1. Y6OsCl10 (yttrium osmium chloride) [P-1, #2], 189Os Mössbauer effect: r2SCAN+rVV10 osmium isomer shift δIS (rel. to Ir-189 source) -3.14 mm/s
2. AuOsBr6 (gold osmium bromide) [C2/m, #12], 189Os Mössbauer effect: r2SCAN+rVV10 osmium isomer shift δIS (rel. to Ir-189 source) 1.00 mm/s
3. TiOsP (titanium osmium phosphide) [P-62m, #189], 189Os Mössbauer effect: DFT-r2SCAN osmium isomer shift δIS (rel. to Ir-189 source) 0.27 mm/s